DFT results

formula	symmetry	system	functional	remark	net moment [μB per atom]
TiFe4In	F-43m	+0.8% biaxial strain in the (111) plane	OFR2	doubtful	1.06